compound; space group; system; method; remark; result; measured
wulfenite (PbMoO4); -; -; PET-MAD, Reuss's bound at 300 K, on a structure that the potential relaxed and DFT didn't; -; bulk modulus 65 GPa; bulk modulus = 70.8 GPa (wulfenite, single crystal, 298 K, adiabatic)
LiCoAs; No. 129; -; r²SCAN; In frozen waves, with the same functional and other k-points, the mode nearest to the one at 290 cm⁻¹ lies at 277, so that frequency is doubtful; "highest mode slope 14.0 cm-1/GPa; highest mode Gruneisen parameter 2.46; least Gruneisen parameter of modes from 50 cm-1 0.6; bulk modulus 61 GPa"; -
ScPdIn2; No. 12; (110) surface, film 4.5 angstroms in thickness; HSE; -; work function 4.0 eV; -
Mg3Te2Cl2; No. 199; -; PBE0-1/3+SOC; -; lowest optical phonon at the zone centre (negative if imaginary) 37.56 cm⁻¹; -
Sc3NiPt2In3; No. 189; -; PBEsol+SOC; -; "superconducting temperature at other mu star (0.10) 1.3 K; superconducting temperature at other mu star (0.16) 0.35 K"; -
LiSiBO4; No. 82; -; r²SCAN; -; bulk modulus 102 GPa; -
α-quartz GeO2; No. 152; Al_Ge-Y_Ge; r²SCAN; "Al_Ge–Y_Ge can rearrange into a lower defect; the host may rearrange around Al_Ge–Y_Ge(+2)"; metastable transition level above valence band (+2/+1) -0.44 eV; -
Sc3CoRh2Pt6; No. 12; -3.6% (001) biaxial strain; LDA; -; calculated band gap 0.0 eV; -
LaN2; No. 139; -; r²SCAN; -; "resistivity times mean free path, ρλ (in the basal plane) 12.55 10⁻¹⁶ Ω m²; resistivity times mean free path, ρλ (along c) 5.953 10⁻¹⁶ Ω m²"; -
Li8Ti4O11; No. 1; -; r²SCAN; -; "density 3.31 g/cm³; energy above competing phases 36 meV/atom; cohesive energy 5.45 eV/atom"; -
Li8PbO6; No. 148; Pb_i; HSE; further charges may be stable; "transition level above valence band (+4/+2) 1.47 eV; transition level below conduction band (+4/+2) 2.61 eV"; -
cubic antiperovskite La3AlN; -; -; r²SCAN; -; "root mean square Fermi speed 0.49 ×10⁶ m/s; coupling weighted logarithmic mean phonon energy 13 meV; coupling weighted root mean square phonon energy 19 meV; lambda times mean square phonon energy 130 meV²; phonon energy below which half of lambda lies 12 meV; highest phonon energy 46 meV"; -